Calculations on CsGaS2-mC16 (C2/c) with DD-r2SCANH+SOC yield a theoretical minimum direct band gap of 5.521 eV.

Calculations on InCd2LiSe4 (I-42m) (under biaxial strain of +3% in the (001) plane, other dimensions fixed) with HSE06 hybrid DFT yield a theoretical minimum direct band gap of 1.919 eV, a direction-averaged hole mass m_h (harmonic mean) of 0.440 m_e, an energy difference ΔE with respect to the unstrained lattice of 12.12 meV atom⁻¹ and a mean in-plane stress (negative in compression) of 2.236 GPa.